{"formula": "Zr2Ga", "sg": "P63/mmc", "case": "(10-10) surface, 8.3 Å film", "xc": "HSE06 hybrid DFT", "remark": "doubtful: it includes the strain energy of another functional's geometry", "γ_surf [J/m²]": 2.1}
{"formula": "infinite-layer SrCuO2", "sg": "P4/mmm", "case": "(201) surface", "xc": "r2SCAN meta-GGA", "γ_surf [J/m²]": 1.1}